bcc gold by DFT (PBE) -> conventional cell volume (2 atoms) 36.00 Å³
Nb$_{2}$TaVN$_{4}$ (#123) by SevenNet-0 (machine-learned potential) -> volume of the unit cell 84.14 Å³, number of atoms in the cell 8
bismuth oxytelluride (Bi$_{2}$O$_{2}$Te) (#139) by DFT (r2SCAN) -> volume of the unit cell 203.5 Å³, number of formula units Z 2, volume per atom 20.35 Å³
AsSbCl3I3 (P3, trigonal) by PBE+D3(BJ) -> volume of the unit cell (Z = 1) 276.9 Å³
Nb$_{2}$Ta$_{2}$TiN$_{6}$ (#12) by DFT (PBEsol) -> unit-cell volume (22 atoms) 236.1 Å³
Ho2ZrS5 (Pnma) by DFT (r2SCAN) -> conventional cell volume 644.2 Å³, number of atoms in the cell 32
Sn$_{3}$TiS$_{2}$Se$_{6}$ (#8) by rVV10 -> volume of the unit cell (24 atoms) 606.3 Å³
Ta$_{6}$SeS (#200) by DFT (r2SCAN) -> unit cell volume (8 atoms) 134.3 Å³
TeO3 (R-3c) by DFT (r2SCAN) -> unit cell volume (hexagonal axes) 277.0 Å³, number of formula units Z 6
GaSn (P-6m2) by hybrid DFT (HSE06) (remark: doubtful: it relaxed to a cell whose proportions differ from the given one's by over 8%) -> conventional cell volume 47.41 Å³, number of atoms in the cell 2
MgAu2Ga (Fm-3m) by DFT (r2SCAN) -> unit-cell volume (Z = 4) 271.8 Å³, volume per atom 16.99 Å³
CaSrBa$_{2}$ (#216) by DFT (r2SCAN) -> volume of the conventional unit cell (16 atoms) 896.3 Å³
hexagonal cadmium telluride by MS2 -> unit cell volume 138.2 Å³, number of formula units Z 2
In3BP3As (Cm) by HISS -> unit cell volume 348.8 Å³, number of atoms in the cell 16
calcium peroxide (CaO$_{2}$) (#205) by hybrid DFT (HSE06) -> conventional cell volume 159.1 Å³, number of formula units Z 4
La12Si6Bi (Im-3) by DFT (r2SCAN) -> volume of the unit cell 1167 Å³, number of formula units Z 2